DFT results

monoclinic Co5Al (C2/m) was studied in DFT (r2SCAN), where its volume equals 11.3 Å³/atom.